Within DFT (r2SCAN), hexagonal niobium diboride is found to have a Re(ε) at 633 nm of -13 and an imaginary part of the dielectric function at 633 nm of 20.
Within r2SCAN+rVV10, Al1 S2 Sn1 [P3m1] is found to have a Re(ε) at 633 nm of 0.35 and an imaginary part of the dielectric function at 633 nm of 6.4.
Ca1 Ru1 Sc2 [P4/mmm] was studied in DFT (r2SCAN), where its Re(ε) at 633 nm equals -0.62 and its imaginary part of the dielectric function at 633 nm equals 13.
Er2 Si4 Ti3 [P41212] was studied in DFT (r2SCAN), where its Re(ε) at 633 nm equals 4.7 and its imaginary part of the dielectric function at 633 nm equals 17.
Nb1 Re1 Si1 [P-62m] was studied in DFT (r2SCAN), where its Re(ε) at 633 nm equals 20 and its imaginary part of the dielectric function at 633 nm equals 24.
Ir3 Si1 [I4/mcm] was studied in DFT (r2SCAN), where its Re(ε) at 633 nm equals 18 and its imaginary part of the dielectric function at 633 nm equals 35.
Ba1 Cu8 P4 [I4/m] was studied in DFT (r2SCAN), where its Re(ε) at 633 nm equals 6.7 and its imaginary part of the dielectric function at 633 nm equals 11.
Within DFT (r2SCAN), LaInSnGe [Pmmm] is found to have a Re(ε) at 633 nm of -15 and an imaginary part of the dielectric function at 633 nm of 19.
Zr5Ga3O [P63/mcm] was studied in DFT (r2SCAN), where its Re(ε) at 633 nm equals 4.9 and its imaginary part of the dielectric function at 633 nm equals 20.
Sr2Pd4InBi3 [P-4m2] was studied in r2SCAN+rVV10, where its Re(ε) at 633 nm equals -7.4 and its imaginary part of the dielectric function at 633 nm equals 8.1.
Within DFT (r2SCAN), In3 Mg6 Pt1 [Pnnm] is found to have a Re(ε) at 633 nm of -23 and an imaginary part of the dielectric function at 633 nm of 18.
Within DFT (r2SCAN), Ag1 Al3 Y4 [P4/mmm] is found to have a Re(ε) at 633 nm of -2.9 and an imaginary part of the dielectric function at 633 nm of 28.
Within DFT (r2SCAN), La2 Ni4 P3 Sn1 [P-4m2] is found to have a Re(ε) at 633 nm of 2.9 and an imaginary part of the dielectric function at 633 nm of 15.
Ir2 Zn1 Zr1 [P4/mmm] was studied in DFT (r2SCAN), where its Re(ε) at 633 nm equals 13 and its imaginary part of the dielectric function at 633 nm equals 28.
Within DFT (r2SCAN), MoPd6Cu [P4/mmm] is found to have a Re(ε) at 633 nm of -17 and an imaginary part of the dielectric function at 633 nm of 42.
Within DFT (r2SCAN), Ag1 Ni1 Se2 [P63/mmc] is found to have a Re(ε) at 633 nm of 9.6 and an imaginary part of the dielectric function at 633 nm of 10.
Al6 Mg1 Pd5 [Cmmm] was studied in DFT (r2SCAN), where its Re(ε) at 633 nm equals -0.77 and its imaginary part of the dielectric function at 633 nm equals 12.
Within DFT (r2SCAN), Ag1 As4 Au3 Ba2 [P-4m2] is found to have a Re(ε) at 633 nm of 3.5 and an imaginary part of the dielectric function at 633 nm of 10.
Pd1 Pt1 Rh1 Sn1 [Pmmm] was studied in DFT (r2SCAN), where its Re(ε) at 633 nm equals -3.1 and its imaginary part of the dielectric function at 633 nm equals 29.
Ir4 Ta3 Zn1 [P4/mmm] was studied in DFT (r2SCAN), where its Re(ε) at 633 nm equals 10 and its imaginary part of the dielectric function at 633 nm equals 19.
Within DFT (r2SCAN), Al2 Ga2 Mg3 [Immm] is found to have a Re(ε) at 633 nm of -28 and an imaginary part of the dielectric function at 633 nm of 28.
Within DFT (r2SCAN), ordered Mg1.5Zn4.5Cu [Immm] is found to have a Re(ε) at 633 nm of -20 and an imaginary part of the dielectric function at 633 nm of 15.
Within DFT (r2SCAN), Al3 Ni1 Sc4 [P4/mmm] is found to have a Re(ε) at 633 nm of -0.38 and an imaginary part of the dielectric function at 633 nm of 23.
Within DFT (r2SCAN), Au10 Ba1 In2 [Fmmm] is found to have a Re(ε) at 633 nm of -16 and an imaginary part of the dielectric function at 633 nm of 19.